DFT results

[r2SCAN+U] monoclinic MgCr3O(PO4)3 (P21/m): other spins edge below the valence band top = 0.57 eV, other spins edge above the conduction band bottom = 0.00 eV
[r2SCAN+rVV10] monoclinic RhH2F6 (C2/c): other spins edge below the valence band top = 0.28 eV, other spins edge above the conduction band bottom = 1.45 eV
[r2SCAN+rVV10] Eu2SiSe4 (P21/m): other spins edge below the valence band top = 1.89 eV, other spins edge above the conduction band bottom = 0.46 eV
[r2SCAN+rVV10] K4ScNp3Se8 (R-3m): other spins edge below the valence band top = 1.58 eV, other spins edge above the conduction band bottom = 0.31 eV
[DFT (r2SCAN)] monoclinic Ba3Eu2MoO9 (C2/m): other spins edge below the valence band top = 1.35 eV, other spins edge above the conduction band bottom = 1.05 eV
[r2SCAN+U] NaSrCrF6 (P21/c): other spins edge below the valence band top = 2.32 eV, other spins edge above the conduction band bottom = 0.82 eV
[r2SCAN+U] tetragonal MnSnGeO6 (P42nm): other spins edge below the valence band top = 0.11 eV, other spins edge above the conduction band bottom = 0.97 eV
[r2SCAN+U] monoclinic Na2AgCrCl6 (P21/c): other spins edge below the valence band top = 0.02 eV, other spins edge above the conduction band bottom = 1.21 eV
[DFT (r2SCAN)] tetragonal Mn3Ga2Cr12Se24 (I-4m2): other spins edge below the valence band top = 0.47 eV, other spins edge above the conduction band bottom = 0.13 eV
[DFT (r2SCAN)] Pr2US5 (Pnma): other spins edge below the valence band top = 1.06 eV, other spins edge above the conduction band bottom = 0.31 eV
[r2SCAN+U] KTP-type KCr(PO4)F: other spins edge below the valence band top = 0.93 eV, other spins edge above the conduction band bottom = 1.05 eV
[r2SCAN+rVV10] triclinic La10Re2Br15 (P-1): other spins edge below the valence band top = 0.10 eV, other spins edge above the conduction band bottom = 0.05 eV
[r2SCAN+U] triclinic Li2MnCr2Ti2(PO4)6 (P-1): other spins edge below the valence band top = 0.16 eV, other spins edge above the conduction band bottom = 0.01 eV
[DFT (r2SCAN)] Gd7LuO12 (I212121): other spins edge below the valence band top = 0.06 eV, other spins edge above the conduction band bottom = 0.20 eV
[r2SCAN+U] trigonal PbZnCoF6 (P-31c): other spins edge below the valence band top = 0.52 eV, other spins edge above the conduction band bottom = 0.21 eV
[r2SCAN+U] rhombohedral Li7NpO6 (R3): other spins edge below the valence band top = 1.43 eV, other spins edge above the conduction band bottom = 0.62 eV